Simulation summary

CaRhH7 [Imm2] / r2SCAN meta-GGA / magnetic moment 0.00 μB/formula unit
Be3PdS4 [P42/mmc, tetragonal] / r2SCAN meta-GGA / magnetic moment 0.00 μB/formula unit
zinc-blende cadmium(II) selenide / r2SCAN meta-GGA / magnetic moment 0.00 μB/formula unit
Lu4Zr2Nb4GeC8 [P2/m, monoclinic] / r2SCAN meta-GGA / magnetic moment 0.00 μB/formula unit
calcium bromide chloride [P21/c, monoclinic] / GGA-PBE / magnetic moment 0.00 μB/formula unit
FeWO4Cl [P4/nmm, tetragonal] / HISS (remark: not the ground state) / magnetic moment 5.00 μB/formula unit
K2Cu2NpTe4 [C2/m] / r2SCAN+rVV10 / magnetic moment 0.00 μB/formula unit
FeBiO3 [Pm-3m, cubic] / GGA-PBEsol (remark: another spin order may be lower) / magnetic moment 2.70 μB/formula unit